First-principles data

Q: What does GGA-PBEsol give for tetragonal Cs2 Fe1 Ge1 Te4 in I-42m, #121?
A: The cell volume V is 569.9 Å³ and the number of atoms in the cell is 16.

Task: estimate the TM result for tetragonal Pb1 Ta1 Ti2 in P4/mmm, #123.
Answer: cell volume V 73.79 Å³, number of formula units Z 1 and volume per atom 18.45 Å³